crystal & space group & functional & remark & result \\
\hline
Al₉Ir₃Sr₂ & Cmcm, #63 & DFT-r2SCAN & - & position of the reflectivity dip 610 nm; reflectivity at the bottom of the spectral dip 40 % \\
Ac2O2(O2) & C2/m & DFT-r2SCAN & - & r2SCAN-calculated gap in the absence of spin-orbit effects 3.70 eV \\
C₆MoSi₅ & P3m1, #156 & WC & - & density of states within about 0.4 eV of the Fermi energy 0.185 states/eV per atom \\
RbS₂Sm & R-3m, #166 & DFT-HSE06 & 4f levels left out & computed E_gap 3.2 eV \\